columbite-type MgV2O6 in Pbcn, Ni on Mg's site | r²SCAN with HSE06 band edges (remark: further charges may be stable) | ZPL (e⁻ capture at q = +1): 2.60 eV | E_rel (e⁻ capture at q = +1): 0.59 eV | average phonon energy ⟨ħω⟩ for electron trapping at a defect of charge +1: 84 meV | lower bound on the HR factor for electron capture at charge +1: 7.1 | classical barrier for electron capture by multiphonon emission at a center of charge +1: 1.70 eV | free-to-bound emission peak (radiative electron capture, initial q = +1): 2.00 eV
strontium yttrium oxide (SrY2O4) in Pnma, Y self-interstitial | DD-RSH-CAM | ZPL for capture of a valence-band hole (initial charge state +2): 5.62 eV | lattice relaxation energy for hole capture by the +2 charge state: 1.07 eV | photoluminescence peak energy for radiative recombination of a valence-band hole with the defect in charge state +2: 4.55 eV | luminescence band width at 300 K for capture of a hole by the defect with charge +2: 0.66 eV